Computed values

1. Y3Ga7Al2 (Cmmm): DFT (r2SCAN) E_hull 61 meV atom⁻¹, cohesive energy E_c 3.81 eV/atom, DOS at E_F 0.29 per eV per atom, γ_band 8.0 mJ/(mol K²), D_calc 5.71 g cm⁻³